DFT results

We ran r²SCAN+rVV10 on α-In<sub>2</sub>Se<sub>3</sub> monolayer (tetrahedral In down) supported on Ti(10-11) (remark: the sheet didn't stay whole) and found that its unrelaxed separation energy per unit area is 6.03 J m⁻², its interlayer distance is 1.29 Å, its WF of the contact is 4.01 eV and its vacuum level change (sheet-covered minus bare surface) is 1.33 eV.
We ran r²SCAN+rVV10 on HfSe<sub>2</sub> monolayer supported on TiN(110) and found that its unrelaxed separation energy per unit area is 1.364 J m⁻², its interlayer distance is 2.554 Å, its WF of the contact is 3.080 eV and its vacuum level change (sheet-covered minus bare surface) is 1.689 eV.
When PdSe<sub>2</sub> monolayer supported on Rh(111) is calculated with r²SCAN+rVV10 (remark: the sheet didn't stay whole), the unrelaxed separation energy per unit area is 2.663 J m⁻², the interlayer distance is 2.046 Å, the WF of the contact is 5.212 eV and the vacuum level change (sheet-covered minus bare surface) is 0.078 eV.
We ran r²SCAN+rVV10 on monolayer α-In2Se3 (tetrahedral In down) on Mo(100) (remark: the sheet didn't stay whole) and found that its unrelaxed separation energy per unit area is 5.19 J m⁻², its interlayer distance is 1.70 Å, its WF of the contact is 3.93 eV and its vacuum level change (sheet-covered minus bare surface) is 1.44 eV.
When monolayer WSe2 on Pb(100) is calculated with r²SCAN+rVV10, the unrelaxed separation energy per unit area is 0.346 J m⁻², the interlayer distance is 3.429 Å, the WF of the contact is 3.982 eV and the vacuum level change (sheet-covered minus bare surface) is 0.168 eV.
When monolayer ZrSe2 on Co(10-10) is calculated with r²SCAN+rVV10, the unrelaxed separation energy per unit area is 1.39 J m⁻², the interlayer distance is 1.88 Å, the WF of the contact is 4.80 eV and the vacuum level change (sheet-covered minus bare surface) is 0.164 eV.
When ZrSe<sub>2</sub> monolayer supported on Ni(100) is calculated with r²SCAN+rVV10, the unrelaxed separation energy per unit area is 1.459 J m⁻², the interlayer distance is 2.069 Å, the WF of the contact is 5.109 eV and the vacuum level change (sheet-covered minus bare surface) is -0.061 eV.
When monolayer MoSSe (Se side down) on Ru(11-20) is calculated with r²SCAN+rVV10, the unrelaxed separation energy per unit area is 1.701 J m⁻², the interlayer distance is 2.166 Å, the WF of the contact is 4.442 eV and the vacuum level change (sheet-covered minus bare surface) is 0.881 eV.
When HfS<sub>2</sub> monolayer supported on PdTe<sub>2</sub> is calculated with r²SCAN+rVV10, the unrelaxed separation energy per unit area is 0.258 J m⁻², the interlayer distance is 3.38 Å, the WF of the contact is 4.788 eV and the vacuum level change (sheet-covered minus bare surface) is 0.380 eV.
When monolayer WSi2N4 on Mo(111) is calculated with r²SCAN+rVV10, the unrelaxed separation energy per unit area is 0.470 J m⁻², the interlayer distance is 2.824 Å, the WF of the contact is 4.098 eV and the vacuum level change (sheet-covered minus bare surface) is -0.995 eV.
We ran r²SCAN+rVV10 on ZrS<sub>2</sub> monolayer supported on Zr(10-10) (remark: the sheet didn't stay whole) and found that its unrelaxed separation energy per unit area is 3.36 J m⁻², its interlayer distance is 1.46 Å, its WF of the contact is 3.94 eV and its vacuum level change (sheet-covered minus bare surface) is 1.34 eV.
We ran r²SCAN+rVV10 on Bi<sub>2</sub>Te<sub>3</sub> monolayer supported on Tl(0001) and found that its unrelaxed separation energy per unit area is 0.471 J m⁻², its interlayer distance is 3.086 Å, its WF of the contact is 3.609 eV and its vacuum level change (sheet-covered minus bare surface) is 0.583 eV.
We ran r²SCAN+rVV10 on antimonene monolayer supported on Ir(110) (remark: the sheet didn't stay whole) and found that its unrelaxed separation energy per unit area is 3.653 J m⁻², its interlayer distance is 1.984 Å and its WF of the contact is 4.926 eV.
When MoTe<sub>2</sub> monolayer supported on Al(110) is calculated with r²SCAN+rVV10, the unrelaxed separation energy per unit area is 0.575 J m⁻², the interlayer distance is 2.81 Å and the WF of the contact is 4.01 eV.
When monolayer PtS2 on Tl(0001) is calculated with r²SCAN+rVV10, the unrelaxed separation energy per unit area is 0.637 J m⁻², the interlayer distance is 2.661 Å, the WF of the contact is 3.623 eV and the vacuum level change (sheet-covered minus bare surface) is 1.376 eV.
When monolayer BiOCl on Al(111) is calculated with r²SCAN+rVV10, the unrelaxed separation energy per unit area is 0.266 J m⁻², the interlayer distance is 3.381 Å, the WF of the contact is 4.123 eV and the vacuum level change (sheet-covered minus bare surface) is 0.270 eV.
When WSSe monolayer (Se side down) supported on Ta(110) is calculated with r²SCAN+rVV10, the unrelaxed separation energy per unit area is 1.449 J m⁻², the interlayer distance is 2.431 Å, the WF of the contact is 4.976 eV and the vacuum level change (sheet-covered minus bare surface) is -0.086 eV.
When WSe<sub>2</sub> monolayer supported on ZrSiTe is calculated with r²SCAN+rVV10, the unrelaxed separation energy per unit area is 0.292 J m⁻², the interlayer distance is 3.59 Å, the WF of the contact is 4.91 eV and the vacuum level change (sheet-covered minus bare surface) is -0.00168 eV.
We ran r²SCAN+rVV10 on MoTe<sub>2</sub> monolayer supported on ZrN(100) and found that its unrelaxed separation energy per unit area is 1.145 J m⁻², its interlayer distance is 3.138 Å, its WF of the contact is 2.201 eV and its vacuum level change (sheet-covered minus bare surface) is 1.936 eV.
We ran r²SCAN+rVV10 on PbI<sub>2</sub> monolayer supported on TaSe<sub>2</sub> and found that its unrelaxed separation energy per unit area is 0.205 J m⁻², its interlayer distance is 3.53 Å, its WF of the contact is 5.61 eV and its vacuum level change (sheet-covered minus bare surface) is -0.139 eV.
We ran r²SCAN+rVV10 on α-In<sub>2</sub>Se<sub>3</sub> monolayer (octahedral In down) supported on Ni(100) (remark: the sheet didn't stay whole) and found that its unrelaxed separation energy per unit area is 4.705 J m⁻², its interlayer distance is 1.573 Å, its WF of the contact is 5.094 eV and its vacuum level change (sheet-covered minus bare surface) is -0.835 eV.
We ran r²SCAN+rVV10 on SnO monolayer supported on Pt<sub>3</sub>Sn(111) and found that its unrelaxed separation energy per unit area is 1.92 J m⁻², its interlayer distance is 2.41 Å, its WF of the contact is 5.27 eV and its vacuum level change (sheet-covered minus bare surface) is -1.57 eV.
We ran r²SCAN+rVV10 on GaTe monolayer supported on CuZn(110) and found that its unrelaxed separation energy per unit area is 0.415 J m⁻².
When monolayer SnS on TiS2 is calculated with r²SCAN+rVV10, the unrelaxed separation energy per unit area is 0.406 J m⁻², the interlayer distance is 2.96 Å, the WF of the contact is 5.92 eV and the vacuum level change (sheet-covered minus bare surface) is -0.949 eV.
We ran r²SCAN+rVV10 on monolayer SnO on Sc(0001) and found that its unrelaxed separation energy per unit area is 1.401 J m⁻², its interlayer distance is 2.656 Å, its WF of the contact is 3.730 eV and its vacuum level change (sheet-covered minus bare surface) is 0.141 eV.
When monolayer antimonene on HfN(100) is calculated with r²SCAN+rVV10, the unrelaxed separation energy per unit area is 1.74 J m⁻², the interlayer distance is 2.96 Å, the WF of the contact is 2.30 eV and the vacuum level change (sheet-covered minus bare surface) is 1.61 eV.
We ran r²SCAN+rVV10 on h-BN monolayer supported on IrTe<sub>2</sub> and found that its unrelaxed separation energy per unit area is 0.250 J m⁻², its interlayer distance is 3.626 Å and its WF of the contact is 5.118 eV.
When PtS<sub>2</sub> monolayer supported on IrTe<sub>2</sub> is calculated with r²SCAN+rVV10, the unrelaxed separation energy per unit area is 0.342 J m⁻², the interlayer distance is 3.12 Å and the WF of the contact is 5.127 eV.
We ran r²SCAN+rVV10 on HfS<sub>2</sub> monolayer supported on PtTe and found that its unrelaxed separation energy per unit area is 0.283 J m⁻², its interlayer distance is 3.39 Å, its WF of the contact is 4.79 eV and its vacuum level change (sheet-covered minus bare surface) is 0.370 eV.
We ran r²SCAN+rVV10 on h-BN monolayer supported on NbC(100) and found that its unrelaxed separation energy per unit area is 0.411 J m⁻², its interlayer distance is 3.381 Å, its WF of the contact is 3.675 eV and its vacuum level change (sheet-covered minus bare surface) is -0.473 eV.
When GaSe monolayer supported on Pd(111) is calculated with r²SCAN+rVV10, the unrelaxed separation energy per unit area is 1.12 J m⁻², the interlayer distance is 2.32 Å, the WF of the contact is 5.33 eV and the vacuum level change (sheet-covered minus bare surface) is -0.791 eV.
We ran r²SCAN+rVV10 on MoTe<sub>2</sub> monolayer supported on Re(10-10) and found that its unrelaxed separation energy per unit area is 1.603 J m⁻², its interlayer distance is 2.328 Å, its WF of the contact is 4.811 eV and its vacuum level change (sheet-covered minus bare surface) is -0.466 eV.